Calculated properties

TiSi on Si(111), with interfacial Al / r2SCAN with HSE06 band edges (remark: this method failed its lab check) / n-type Schottky barrier: 0.53 eV / p-type Schottky barrier: 0.59 eV
Ti(0001) on LiF(001) (rock salt structure) / r2SCAN+rVV10 with HSE06 band edges / n-type Schottky barrier: 4.57 eV
Ag on Cd2SeTe(001) / r2SCAN with HSE06 band edges (remark: this method failed a lab check: a barrier's change between two contacts on one III–V crystal; this method failed a lab check: a barrier's change between two nitrides or other such compounds on Si or Ge) / n-type Schottky barrier: 0.0863 eV / p-type Schottky barrier: 1.01 eV
PtSi(101) (Pnma)/AlGaAs2(112) (P-4m2) [zincblende (110)] / r2SCAN+rVV10 with HSE06 band edges (remark: this method failed a lab check: a barrier's change between two metals on one substrate) / n-type Schottky barrier: 1.13 eV / p-type Schottky barrier: 0.621 eV
AuGa2 on SiGe(110) / r2SCAN with HSE06 band edges (remark: this method failed its lab check) / n-type Schottky barrier: 0.80 eV / p-type Schottky barrier: 0.23 eV
YAs on Si(110) / r2SCAN with HSE06 band edges (remark: this method failed a lab check: a barrier's change between two nitrides or other such compounds on Si or Ge) / n-type Schottky barrier: 0.449 eV / p-type Schottky barrier: 0.670 eV
monolayer GeS on TaS2 / r2SCAN+rVV10 with HSE06 band edges (remark: this method failed a lab check: a barrier's change between two contacts, against spectra) / n-type Schottky barrier: 2.18 eV / p-type Schottky barrier: 0.221 eV
1L α-In2Se3 (tetrahedral In down) on a TiSe2 electrode / r2SCAN+rVV10 with HSE06 band edges (remark: this method failed a lab check: a barrier's change between two contacts, against spectra) / n-type Schottky barrier: 1.28 eV / p-type Schottky barrier: 0.255 eV